formula, symmetry, case, theory, result
KNa2Hg3SbP, R3m, on the lattice of KNa2Au3SbP, r2SCAN meta-GGA, DOS within ~0.2 eV of EF 0.601 states/eV per atom
inverse spinel Mg2SnO4, Imma, -, DFT (PBEsol), computed energy gap 2.69 eV
CrMoB2, Amm2, -, r2SCAN meta-GGA, average volume per atom 9.3 Å^3/atom
BaTb2O4, Pnma, at 300 K, r2SCAN meta-GGA, phonon frequency at 50% of cumulative κ_lat (grain size 100 nm) 76 cm^-1; phonon frequency at 90% of cumulative κ_lat (grain size 100 nm) 146 cm^-1